First-principles data

At the r2SCAN+rVV10 level, Sr2Bi2Se5 in Pnma shows a D_calc of 6.21 g/cm^3, a formation energy with respect to competing phases of 35 meV/atom and a cohesive energy of 3.77 eV per atom.
At the r2SCAN+rVV10 level, GeTe2 in P21/c shows a D_calc of 5.36 g/cm^3, a formation energy with respect to competing phases of 26 meV/atom and a cohesive energy of 3.04 eV per atom.
At the DFT-r2SCAN level, TiHf2Li6N6 in P31m shows a D_calc of 6.13 g/cm^3 and a cohesive energy of 5.01 eV per atom.
According to r2SCAN+rVV10, GaMgLaTe4 in Pnma has a D_calc of 5.11 g/cm^3, a formation energy with respect to competing phases of 82 meV/atom and a cohesive energy of 3.76 eV per atom.
According to r2SCAN+rVV10, amorphous germanium-tellurium-selenium (28 at.% Ge, 23 at.% Te and 49 at.% Se) (remark: a learned potential made the glass) has a material density of 4.58 g/cm^3.
At the DFT-r2SCAN level, SnNiCu2O4 in P2/m shows a D_calc of 6.32 g/cm^3, a formation energy with respect to competing phases of 22 meV/atom and a cohesive energy of 4.55 eV per atom.
According to DFT-r2SCAN, CoSc3O in Cmcm (treated as non-magnetic) has a D_calc of 4.54 g/cm^3, a cohesive energy of 5.31 eV per atom and a DOS at the Fermi level of 0.909 per eV per atom.
According to r2SCAN+rVV10, TeSe in P3121 has a D_calc of 5.66 g/cm^3, a formation energy with respect to competing phases of 0 meV/atom and a cohesive energy of 2.62 eV per atom.
At the r2SCAN+U level, LaNiO4 in P-1 shows a D_calc of 5.62 g/cm^3 and a formation energy with respect to competing phases of 169 meV/atom.
According to r2SCAN+rVV10, a-Sn24.5Si3.3Al3W2.3O66.9 (remark: a learned potential made the glass) has a material density of 5.822 g/cm^3, a tensile modulus of 109.635 GPa, an average cation coordination number of 5.429, a bond length (mean) of 1.998 Å and a ΔE_f of -1.979 eV per atom.
At the DFT-r2SCAN level, Sr2Ca2Zn in I4/mmm shows a D_calc of 2.67 g/cm^3.
According to DFT-r2SCAN, Al16Ta8C21 in Cm (treated as non-magnetic) has a D_calc of 7.01 g/cm^3, a cohesive energy of 6.49 eV per atom and a DOS at the Fermi level of 0.192 per eV per atom.
At the r2SCAN+D3(BJ) level, Nb2Sn3Se10 in C2/m shows a D_calc of 5.772 g/cm^3, a ⟨d_NN⟩ of 2.600 Å, an a-axis lattice constant of 33.84 Å, a unit cell dimension b of 3.717 Å, a lattice parameter c of 6.092 Å and a β angle of the conventional unit cell of 90.06 degrees.
According to DFT-r2SCAN, anatase-type ZrO2 has a D_calc of 4.75 g/cm^3 and a cohesive energy of 7.48 eV per atom. In experiments on ZrO2 (phase not stated), the cohesive energy is 7.7 eV per atom (heat of atomization, solid oxide). In experiments on ZrO2 (α, P21/c), the density is 5.68 g/cm³.
At the r2SCAN+rVV10 level, amorphous Si-doped In2O3 (18 cation % Si) (remark: a learned potential made the glass) shows a material density of 6.080 g/cm^3, a tensile modulus of 92.881 GPa, an average cation coordination number of 5.329, a bond length (mean) of 2.089 Å and a ΔE_f of -2.015 eV per atom.
At the DFT-r2SCAN level, Hf2SnO5 in P21/c shows a D_calc of 8.30 g/cm^3, a formation energy with respect to competing phases of 30 meV/atom and a cohesive energy of 6.95 eV per atom.
At the r2SCAN+rVV10 level, a-Hf19.8Si9.2Al5.1O65.8 (remark: a learned potential made the glass) shows a material density of 6.53 g/cm^3.
At the DFT-r2SCAN level, Au4Be3 in P4/mmm shows a D_calc of 13.82 g/cm^3, a cohesive energy of 3.67 eV per atom and a DOS at the Fermi level of 0.236 per eV per atom.
According to DFT-r2SCAN, Hf2ON2 in C2/c has a D_calc of 10.66 g/cm^3 and a cohesive energy of 7.43 eV per atom.
At the r2SCAN+U level, ScFe15CaGe7O32 in P1 shows a D_calc of 5.23 g/cm^3.
At the r2SCAN+rVV10 level, Sc2Cu2Sr3O5S2 in I4/mmm shows a D_calc of 4.89 g/cm^3 and a cohesive energy of 5.77 eV per atom.
At the r2SCAN+rVV10 level, a-Si23.5Al15.6O42N18.9 (remark: a learned potential made the glass) shows a material density of 2.855 g/cm^3, a tensile modulus of 148.250 GPa, an average cation coordination number of 4.129, a bond length (mean) of 1.739 Å and a ΔE_f of -2.385 eV per atom.
According to r2SCAN+rVV10, BaNaPS4 in P21/m has a D_calc of 2.88 g/cm^3.
According to DFT-r2SCAN, TiScN2 in P4/mmm has a D_calc of 4.85 g/cm^3, a cohesive energy of 6.60 eV per atom and a DOS at the Fermi level of 0.28 per eV per atom.